DFT results

* tetragonal Ta-Ni-Au compound TaNi2Au in No. 119: DFT-r2SCAN (V_xx − V_yy)/V_zz at the Ta site 0.00
* cubic strontium copper titanium oxide (Sr4CuTi3O12) in No. 229: DFT-r2SCAN (V_xx − V_yy)/V_zz at the Ti site 0.00, Ti quadrupolar coupling constant C_Q (absolute value) 14.7 MHz, highest zero-field quadrupole resonance frequency of the Ti nuclei 3.15 MHz
* tetragonal Ta-Ni-Ir-Zn compound TaNiIrZn in No. 119: DFT-r2SCAN (V_xx − V_yy)/V_zz at the Ta site 0.00, electric field gradient V_zz at Ni -5.04 ×10²¹ V/m², (V_xx − V_yy)/V_zz at the Ni site 0.00
* tetragonal Mo-Ni-Rh-Pt compound MoNiRhPt in No. 119: DFT-r2SCAN (V_xx − V_yy)/V_zz at the Mo site 0.00, electric field gradient V_zz at Ni -3.17 ×10²¹ V/m², (V_xx − V_yy)/V_zz at the Ni site 0.00
* tetragonal LaAu2GeSi in No. 107: DFT-r2SCAN (V_xx − V_yy)/V_zz at the La site 0.00, electric field gradient V_zz at Ge 3.32 ×10²¹ V/m², (V_xx − V_yy)/V_zz at the Ge site 0.00
* Co2GeS4 in Fd-3m: DFT-r2SCAN (V_xx − V_yy)/V_zz at the S site 0.00, S quadrupolar coupling constant C_Q (absolute value) 20.7 MHz, highest zero-field quadrupole resonance frequency of the S nuclei 10.3 MHz
* rhombohedral Cs4Na2ScGaF12 in No. 166: DFT-r2SCAN (V_xx − V_yy)/V_zz at the Ga site 0.00, Ga quadrupolar coupling constant C_Q (absolute value) 4.11 MHz, highest zero-field quadrupole resonance frequency of the Ga nuclei 2.06 MHz
* orthorhombic lithium hafnium tin sulfide (LiHfSnS4) in No. 74: DFT-r2SCAN (V_xx − V_yy)/V_zz at the Sn site 0.73
* tetragonal MgTiPd2Cu2Al2 in No. 115: DFT-r2SCAN (V_xx − V_yy)/V_zz at the Pd site 0.23, Pd quadrupolar coupling constant C_Q (absolute value) 31.0 MHz, highest zero-field quadrupole resonance frequency of the Pd nuclei 9.21 MHz, electric field gradient V_zz at Cu 1.32 ×10²¹ V/m², (V_xx − V_yy)/V_zz at the Cu site 0.25, Cu quadrupolar coupling constant C_Q (absolute value) 7.03 MHz
* hexagonal Hf2BSb in No. 194: DFT-r2SCAN (V_xx − V_yy)/V_zz at the Sb site 0.00, Sb quadrupolar coupling constant C_Q (absolute value) 301 MHz, highest zero-field quadrupole resonance frequency of the Sb nuclei 90.4 MHz
* NiPt12Cu6 in R-3: DFT-r2SCAN (V_xx − V_yy)/V_zz at the Ni site 0.00, electric field gradient V_zz at Cu 0.86 ×10²¹ V/m², (V_xx − V_yy)/V_zz at the Cu site 0.83
* tetragonal Nb-Pd-Au compound NbPdAu in No. 107: DFT-r2SCAN (V_xx − V_yy)/V_zz at the Nb site 0.00, electric field gradient V_zz at Pd 1.56 ×10²¹ V/m², (V_xx − V_yy)/V_zz at the Pd site 0.00